| Compound | Symmetry | Functional | Remark | Result | experimental value |
|---|---|---|---|---|---|
| Ba<sub>2</sub>GdCu<sub>3</sub>O<sub>6</sub> (barium gadolinium copper oxide) | P4/mmm, no. 123 | HSE06, on the structure from r2SCAN+U | - | optical dielectric constant 4.61 | - |
| TiNbF<sub>6</sub> (titanium niobium fluoride) | I4/mmm, no. 139 | HSE06 hybrid DFT | - | optical dielectric constant 2.82; n 1.68; birefringence Δn 0.124; below-gap reflectance 0.064; electronic polarizability volume 12.0 Å³ per formula unit | - |
| Ba<sub>2</sub>BrH<sub>3</sub> | P-3m1, no. 164 | r2SCAN meta-GGA | - | optical dielectric constant 3.93; ε<sub>ionic</sub> 6.64; n 1.98; birefringence Δn 0.094; below-gap reflectance 0.109; electronic polarizability volume 15.5 Å³ per formula unit | - |
| barium uranate | Pbcm, no. 57 | r2SCAN meta-GGA | - | optical dielectric constant 4.39; ε<sub>ionic</sub> 10.8; n 2.09; birefringence Δn 0.131; below-gap reflectance 0.125; electronic polarizability volume 12.3 Å³ per formula unit | - |
| Ag<sub>3</sub>SSe<sub>3</sub>V | R3m, no. 160 | HSE06 hybrid DFT | - | optical dielectric constant 5.38; n 2.32; birefringence Δn 0.030; below-gap reflectance 0.158; electronic polarizability volume 31.1 Å³ per formula unit | - |
| orthorhombic lithium copper vanadate | - | PBE+D3 | - | optical dielectric constant 7.01 | - |
| NiAsF | P21 | r2SCAN and PBEsol+U | - | optical dielectric constant 28.4; ε<sub>ionic</sub> 6.31; n 5.32; birefringence Δn 3.933; below-gap reflectance 0.468; electronic polarizability volume 9.26 Å³ per formula unit | - |
| La<sub>3</sub>YFe<sub>4</sub>O<sub>12</sub> (lanthanum yttrium iron oxide) | Pm, no. 6 | r2SCAN+U and HSE06 | - | optical dielectric constant 5.18; ε<sub>ionic</sub> 24.4; n 2.28; birefringence Δn 0.027; below-gap reflectance 0.152; electronic polarizability volume 33.4 Å³ per formula unit | - |
| 51R-silicon carbide | - | r2SCAN meta-GGA | - | optical dielectric constant 6.62; ε<sub>ionic</sub> 3.34; n 2.57; birefringence Δn 0.047; below-gap reflectance 0.194; electronic polarizability volume 3.22 Å³ per formula unit | SiC (P63mc): refractive index 2.68 (single crystal, single value for birefringent crystal); SiC (α (4H or 6H)): size of the birefringence 0.043 (single crystal, at 589 nm); SiC (α): electronic permittivity 6.7 (from n squared) |
| In<sub>2</sub>WO<sub>6</sub> (indium tungsten oxide) | P4<sub>2</sub>/mnm, no. 136 | r2SCAN meta-GGA | - | optical dielectric constant 5.02; ε<sub>ionic</sub> 22.2; n 2.24; birefringence Δn 0.117; below-gap reflectance 0.147; electronic polarizability volume 15.2 Å³ per formula unit | - |
| Pb<sub>3</sub>TiO<sub>5</sub> (lead titanium oxide) | P2<sub>1</sub>, no. 4 | HSE06 hybrid DFT | - | optical dielectric constant 4.77; n 2.18; birefringence Δn 0.088; below-gap reflectance 0.138; electronic polarizability volume 21.6 Å³ per formula unit | - |
| Ba<sub>2</sub>MnPdO<sub>6</sub> (barium manganese palladium oxide) | R-3m, no. 166 | r2SCAN+U and HSE06 | has imaginary modes | optical dielectric constant 6.76; n 2.60; birefringence Δn 0.284; below-gap reflectance 0.197; electronic polarizability volume 21.0 Å³ per formula unit; highest polar LO phonon frequency 678 1/cm | - |
| melilite-type Be<sub>2</sub>Ho<sub>2</sub>O<sub>7</sub>Si | - | HSE06 hybrid DFT | - | optical dielectric constant 3.29; n 1.81; birefringence Δn 0.035; below-gap reflectance 0.083; electronic polarizability volume 12.8 Å³ per formula unit | - |
| monoclinic YCuW2O8 | P2/c | r2SCAN meta-GGA | - | optical dielectric constant 6.10; ε<sub>ionic</sub> 14.4; n 2.47; birefringence Δn 0.414; below-gap reflectance 0.179; electronic polarizability volume 22.0 Å³ per formula unit | - |
| SnSeS | C2/m | HSE06 hybrid DFT | - | optical dielectric constant 7.03; n 2.65; birefringence Δn 0.592; below-gap reflectance 0.205; electronic polarizability volume 12.0 Å³ per formula unit | - |
| wurtzite-derived N<sub>3</sub>PZn<sub>2</sub> | - | r2SCAN meta-GGA | - | optical dielectric constant 5.03; ε<sub>ionic</sub> 5.43; n 2.24; birefringence Δn 0.014; below-gap reflectance 0.147; electronic polarizability volume 8.57 Å³ per formula unit | - |
| A-site-ordered perovskite Cu<sub>3</sub>Fe<sub>4</sub>O<sub>12</sub>Sm | - | HSE06 hybrid DFT | - | optical dielectric constant 7.69; n 2.77; birefringence Δn 0.000; below-gap reflectance 0.221; electronic polarizability volume 33.2 Å³ per formula unit | - |